| compound | space group | theory | unit cell volume (Z = 1) [Å³] | volume per atom [Å³] |
|---|---|---|---|---|
| PbNbO$_3$ | Pm$\bar{3}$m | r2SCAN | 66.85 | 13.37 |